r2SCAN+rVV10 with HSE06 band edges gives TaNi2(110) on a hexagonal silicon nitride (0001) substrate (remark: this method failed a lab check: a barrier's change between two metals on one substrate) an electron barrier of 4.16 eV and a hole barrier of 1.63 eV. r2SCAN+rVV10 with HSE06 band edges predicts that molybdenum ditelluride monolayer in contact with graphite (remark: this method failed a lab check: a barrier's change between two contacts, against spectra) has an electron barrier of 0.882 eV and a hole barrier of 0.494 eV.